Computed values

Task: estimate the r2SCAN+rVV10 result for β-Ta2N (0001) on top of rocksaline MgMoN2 (0001).
Answer: smallest cross-interface atomic separation 2.18 Å

Task: estimate the r²SCAN result for monoclinic Hf2Ru3Si4 (C2/c, no. 15).
Answer: ħω_p 1.25 eV, RMS Fermi velocity 1.61 ×10⁵ m/s, electrical resistivity times electron MFP 54.2 ×10⁻¹⁶ Ω m², lowest free-carrier plasma energy 1.10 eV, ħω_p (max) 1.49 eV and product of bulk resistivity and mean free path (ρ0λ) along the optimal axis 38.8 ×10⁻¹⁶ Ω m²